Calculated properties

CsRbNa2Cl4 [P2/m] was studied in HSE06, where its computed band gap equals 6.07 eV. orthorhombic Co2Se2ICl [#25] was studied in r2SCAN+rVV10, where its states at Fermi level with spin-orbit coupling equals 0.13 per eV per atom. Within PBEsol+DMFT, cubic VFeCoGa [#216] (-1.6% [001] uniaxial strain) is found to have a largest lasting moment of a d shell in the paramagnet of 0.546 μB, a largest instantaneous moment of a d shell of 1.778 μB and a mass enhancement of the quasiparticles of 1.766. Within r2SCAN, a (11-20)-oriented surface of rhombohedral AgCu3Al3 [#160] (5.5 Å thick) (remark: doubtful: the cells may differ in a second way, such as a distortion that only some of them made, so their differences needn't come from the stated change) is found to have a work function of 4.28 eV. Within r2SCAN, hexagonal Cu3Sn [#194] is found to have an interband ε2 (3 eV) of 11 and an interband ε2 (5 eV) of 7.0. Within r2SCAN with HSE06 band edges, the H interstitial in orthorhombic Sr2ScGaS5 [#36] is found to have a transition level above valence band (+1/-1) of 2.27 eV and a transition level below conduction band (+1/-1) of 0.66 eV. Within PBEsol, orthorhombic Cs2Y2MgCdSe6 [#38] is found to have a static dielectric constant of 12.1. Within rev-vdW-DF2, orthorhombic YSeCl [#59] is found to have a formation energy of -2.17 eV per atom. Within r2SCAN+D3(BJ), tetragonal SrZn3Ga [#107] is found to have a formation energy of -0.33 eV per atom. Within r2SCAN+rVV10 shifted to the HSE06 gap, triclinic C13H12ClN3O3S [#2] is found to have an onset of direct absorption at 1 per μm of 4.18 eV, a computed onset above band gap of 0.02 eV, an onset of direct absorption at 10 per μm of 4.23 eV, a direct absorption at 589 nm of 0.00 per μm and an efficiency of an ideal solar cell 0.5 μm thick by direct absorption of 0.0 %. Within r2SCAN, monoclinic TiNb5C4 [#12] is found to have a plasma frequency of 3.02 eV, a rms Fermi velocity of 3.45 ×10⁵ m/s, a resistivity times mean free path of 21.0 ×10⁻¹⁶ Ω m², a lowest plasma frequency of 2.21 eV, a highest plasma frequency of 3.54 eV and a resistivity times mean free path along best axis of 15.7 ×10⁻¹⁶ Ω m². Within DD-RSH-CAM, Nb on In's site in InNbO4 [P2/c] is found to have an emission width at 300 K (hole capture at charge +1) of 0.74 eV. Within r2SCAN+U, CoAu2F8 [P21/c] is found to have a bulk modulus of 27 GPa. Neptunium-237 Mössbauer spectra of orthorhombic Li2NpO4 [#62] was studied in r2SCAN, where its isomer shift against NpAl2 (Np) equals -60 mm/s. tetragonal Tb2RuOsP2O2 [#115] was studied in r2SCAN, where its states at Fermi level with spin-orbit coupling equals 0.19 per eV per atom. monoclinic Ba2Al2Si3 [#12] was studied in r2SCAN, where its mean Bader charge (Ba) equals 1.24 e, its mean Bader charge (Al) equals 1.63 e and its mean Bader charge (Si) equals -1.91 e. Within r2SCAN+rVV10 with HSE06 band edges, AlSb (100) [F-43m] contacted by CoPt (001) [P4/mmm] (remark: this method failed a lab check: a barrier's change between two metals on one substrate) is found to have an electron barrier of 1.18 eV and a hole barrier of 0.372 eV. rhombohedral IrCuNi2Al4 [#166] was studied in PBEsol (remark: without LO-TO splitting), where its highest zone-center phonon equals 346 cm⁻¹. Within HISS, cubic MgPt4Ag [#216] is found to have a volume of 17.0 Å³ per atom. Within r2SCAN, α-beryllium oxide is found to have a Frohlich mass (hole) of 2.3 m_e and a Frohlich mass (electron) of 0.61 m_e. PdPtTeO6 [P-31c] was studied in r2SCAN and HSE06, where its highest polar longitudinal frequency equals 666 cm-1. BaZnF4 [I41/a] was studied in r2SCAN, where its hole mass (in the ab plane) equals 9.8 m_e and its hole mass (along c) equals 3.7 m_e. A (010)-oriented surface of orthorhombic Sc6NiGa5 [#65] (20.8 Å thick) was studied in LDA, where its density of states within about 0.2 eV of the Fermi level equals 0.744 states/eV per atom. tetragonal Ba6Pb10Zr5O16S10 [#139] was studied in r2SCAN, where its magnetic moment equals 0.00 μB per atom. NbHTeSe [R3m] was studied in HSE06, where its computed band gap equals 1.63 eV. Within r2SCAN, α-PbO2-type germanium dioxide is found to have a percent change of axes for 1 percent of volume (a) of 0.37, a percent change of axes for 1 percent of volume (b) of 0.35 and a percent change of axes for 1 percent of volume (c) of 0.28. Within PBEsol, trigonal Mg2Y3Sn [#164] (under biaxial strain of -1.2% in the (0001) plane) is found to have a volume of 25.2 Å³ per atom. Within r2SCAN+rVV10, triclinic C12H8FN3 [#2] is found to have an electrons per atom (filled shells, C 2p) of 2.7, a band centre from the valence band top (filled shells, C 2p) of -5.09 eV, an electrons per atom (filled shells, H 1s) of 0.7, a band centre from the valence band top (filled shells, H 1s) of -6.20 eV, an electrons per atom (filled shells, N 2p) of 3.2 and a band centre from the valence band top (filled shells, N 2p) of -4.59 eV. tetragonal Ga3NAs2 [#119] (under biaxial strain of +1.6% in the (001) plane) was studied in PET-OMat-S+D3(BJ) (machine-learned potential), where its energy relative to the unstrained cell equals 4.343 meV/atom and its mean in-plane stress, positive in tension equals 2.303 GPa. Within r2SCAN+rVV10, rhombohedral Mg2P2Se6 [#148] is found to have a hole mass (in the ab plane) of 0.65 m_e. A vacancy on the O sublattice in cubic scandium oxide [#206] was studied in r2SCAN with HSE06 band edges, where its emission width at 300 K (hole capture at charge +1) equals 0.69 eV. Within HSE06, rhombohedral LaY3(BO3)4 [#155] is found to have an electronic permittivity of 3.04, a refractive index of 1.74, a birefringence of 0.077, a reflectance below the gap of 0.074 and an electronic polarisability of 24.5 Å³ per formula unit.